Computed values

compound, space group, functional, result
SrPd3Sn, "Imma, orthorhombic", r2SCAN, E_hull 72 meV per atom; energy of cohesion 4.08 eV/atom; DOS at the Fermi level 0.44 per eV per atom; unrenormalised electronic heat capacity coefficient 5.15 mJ/(mol K²); crystal density 7.67 g cm⁻³; E_form (SOC) -0.599 eV/atom
CaCuGe2O6, P21/c, r2SCAN, isochoric heat capacity CV at T = 50 K 26 J/(mol K); isochoric heat capacity CV at T = 100 K 78 J/(mol K); isochoric heat capacity CV at T = 200 K 147 J/(mol K); isochoric heat capacity CV at T = 298 K 186 J/(mol K); isochoric heat capacity CV at T = 600 K 229 J/(mol K); isochoric heat capacity CV at T = 1000 K 241 J/(mol K)
HfZrNbAu, "P4mm, tetragonal", r2SCAN, E_hull 54 meV per atom; energy of cohesion 5.77 eV/atom; DOS at the Fermi level 0.91 per eV per atom; unrenormalised electronic heat capacity coefficient 8.56 mJ/(mol K²); crystal density 11.77 g cm⁻³; E_form (SOC) -0.311 eV/atom
LaTi2AlC, "P4/mmm, tetragonal", PBEsol+DMFT, γel 17.940 mJ/(mol K²)
Y3Ni7B2, P63/mmc, r2SCAN, E_hull 0.0 meV per atom; energy of cohesion 5.25 eV/atom; DOS at the Fermi level 0.49 per eV per atom; unrenormalised electronic heat capacity coefficient 14.0 mJ/(mol K²); crystal density 7.38 g cm⁻³
Ba2Ni2In, "R-3m, rhombohedral", PBEsol+DMFT, γel 10.720 mJ/(mol K²)
Cs2LiRuCl6, "P-3m1, trigonal", r2SCAN+rVV10, S_vib at 50 K 61 J/(mol K); S_vib at 100 K 148 J/(mol K); S_vib at 200 K 282 J/(mol K); S_vib at 298 K 373 J/(mol K); S_vib at 600 K 541 J/(mol K); S_vib at 1000 K 667 J/(mol K)
NaCuO, "I4/mmm, tetragonal", r2SCAN, isochoric heat capacity CV at T = 50 K 14.7 J/(mol K); isochoric heat capacity CV at T = 100 K 34.8 J/(mol K); isochoric heat capacity CV at T = 200 K 54.6 J/(mol K); isochoric heat capacity CV at T = 298 K 63.0 J/(mol K); isochoric heat capacity CV at T = 600 K 71.4 J/(mol K); isochoric heat capacity CV at T = 1000 K 73.5 J/(mol K)
AgScSi2O6, C2/c, r2SCAN, S_vib at 50 K 15 J/(mol K); S_vib at 100 K 48 J/(mol K); S_vib at 200 K 117 J/(mol K); S_vib at 298 K 177 J/(mol K); S_vib at 600 K 315 J/(mol K); S_vib at 1000 K 432 J/(mol K)
inverse spinel Mg2SnO4, "Imma, orthorhombic", r2SCAN, S_vib at 50 K 3.5 J/(mol K); S_vib at 100 K 18.9 J/(mol K); S_vib at 200 K 63.7 J/(mol K); S_vib at 298 K 109.2 J/(mol K); S_vib at 600 K 212.8 J/(mol K); S_vib at 1000 K 297.5 J/(mol K)
BaPdAs2, "Cmcm, orthorhombic", PBEsol+DMFT, γel 2.352 mJ/(mol K²)
Mo5Ge3, I4/mcm, "r2SCAN, harmonic, at constant volume", harmonic heat capacity at 298 K by r2SCAN 185.6 J/(mol K)